In2Mg5 (Ibam), (021) surface plane, outermost layer Mg, subsurface Mg and MgIn2; DFT (r2SCAN); vacuum work function: 3.93 eV
kesterite-type ZnAg2GeSe4; DFT (r2SCAN); magnitude of the Ge quadrupole coupling constant: 0.063 MHz; highest-frequency Ge NQR line: 0.010 MHz; EFG Vzz (Se): 29.4 ×10²¹ V/m²; EFG asymmetry parameter η at the Se site: 0.35